Computed values

rhombohedral Rb3Pu3SbSe8 (R-3m, #166) was studied in r²SCAN+rVV10, where its states at Fermi level with spin-orbit coupling equals 0.75 per eV per atom.

monoclinic Li3Sc2PaS6 (C2/m, #12) was studied in DFT (r2SCAN), where its states at Fermi level with spin-orbit coupling equals 0.37 per eV per atom.